Calculated properties

BaPt₃In₂ (space group P6/mmm, hexagonal) by r2SCAN => formation energy -0.75 eV/atom
CsKBeBr₄ (space group P2₁/m, monoclinic) by r2SCAN with spin–orbit coupling => SOC-corrected r2SCAN band gap 5.39 eV